Calculations on SrZr(AsO₄)₂ [C2/m, No. 12] with r²SCAN yield a nearest neighbours (As–O) of 1.65 Å, a nearest neighbours (Zr–O) of 2.04 Å and a nearest neighbours (Sr–O) of 2.56 Å. With r²SCAN+rVV10, we obtain for TlGdTe₂ [R-3m, No. 166] a nearest neighbours (Gd–Te) of 3.11 Å and a nearest neighbours (Tl–Te) of 3.44 Å. With r²SCAN+rVV10, we obtain for C₃H₁₁N₁₁O₃ [P-1, No. 2] a nearest neighbours (H–N) of 1.01 Å, a nearest neighbours (C–H) of 1.09 Å, a nearest neighbours (O–N) of 1.25 Å, a nearest neighbours (N–N) of 1.29 Å and a nearest neighbours (C–N) of 1.32 Å. With r²SCAN, we obtain for Sr2PtSi2 [C2/m] a nearest neighbours (Pt–Si) of 2.45 Å, a nearest neighbours (Si–Si) of 2.46 Å and a nearest neighbours (Sr–Si) of 3.16 Å.